Simulation summary

Q: What does PBEsol give for WRh2Ni (Amm2)?
A: The ω_max(Γ) of the simulation cell is 279.9 cm⁻¹.

Task: estimate the HSE06 result for Cd3Ga3Sb3SeS2 (Cm).
Answer: ω_max(Γ) of the simulation cell 302.0 cm⁻¹ and energy of mixing ΔE_mix (reference states: CdGaSbSe and CdGaSbS, both in space group R3m) -0.036 meV per atom

Q: What does r²SCAN give for MoWO4 (P4/mmm)?
A: The ω_max(Γ) of the simulation cell is 705.3 cm⁻¹ and the maximum site-projected spin moment is 1.504 μB.

Task: estimate the r²SCAN result for AgInS2 (C2/m).
Answer: ω_max(Γ) of the simulation cell 376.9 cm⁻¹

Task: estimate the MACE-MPA-0 (machine-learned potential) result for SrPbCuO3 (C2/c).
Answer: ω_max(Γ) of the simulation cell 459.8 cm⁻¹

Q: What does PBEsol give for B2AsP (Cm)?
A: The ω_max(Γ) of the simulation cell is 768.0 cm⁻¹ and the energy of mixing ΔE_mix (reference states: BAs and BP, both in space group P63mc) is 14.42 meV per atom.

Task: estimate the LDA result for HgTeS2 (C2/m) (remark: doubtful: it relaxed to a cell whose proportions differ from the given one's by over 8%).
Answer: ω_max(Γ) of the simulation cell 340.1 cm⁻¹

Task: estimate the PBEsol result for rocksalt ZrN.
Answer: ω_max(Γ) of the simulation cell 504.7 cm⁻¹, Voigt-Reuss-Hill Poisson ratio ν_VRH 0.256, longitudinal acoustic velocity (polycrystalline average) 8.059 km s⁻¹, transverse acoustic velocity vT in polycrystalline form 4.614 km s⁻¹ and θD from elastic constants 670.2 K
Experimentally, ZrN (Fm-3m) has a Poisson's ratio of 0.25 and a Debye temperature of 515 K (B1, calorimetric, computed per mole of metal atoms only, low-temperature specific heat).

Q: What does optB88-vdW give for In4AsPSb2 (I-4)?
A: The ω_max(Γ) of the simulation cell is 282.6 cm⁻¹ and the energy of mixing ΔE_mix (reference states: In2AsSb and In2PSb, both in space group I-42d) is 0.752 meV per atom.

Q: What does r²SCAN give for IrPS (P213)?
A: The ω_max(Γ) of the simulation cell is 473.3 cm⁻¹.

Q: What does r²SCAN give for Cu2CdSnS2Te2 (Fmm2)?
A: The ω_max(Γ) of the simulation cell is 293.0 cm⁻¹.

Task: estimate the vdW-DF2 result for MgCdSe2 (I41/amd).
Answer: ω_max(Γ) of the simulation cell 192.7 cm⁻¹

Task: estimate the HSE06 result for LaYO3 (R-3).
Answer: ω_max(Γ) of the simulation cell 560.5 cm⁻¹

Task: estimate the PET-MAD-S 1.6 (machine-learned potential) result for Sn3HgPb2S6 (P-31m).
Answer: ω_max(Γ) of the simulation cell 229.2 cm⁻¹

Q: What does PBEsol give for K2AgSb (Cmcm)?
A: The ω_max(Γ) of the simulation cell is 196.7 cm⁻¹.

Q: What does HSE06 give for ZnSc2SSe3 (P1)?
A: The ω_max(Γ) of the simulation cell is 338.8 cm⁻¹.